DFT results

Q: What does r2SCAN+U give for Ga3UI7 (Cm, monoclinic)?
A: The nearest neighbours (Ga–I) is 2.99 Å and the nearest neighbours (U–I) is 3.03 Å.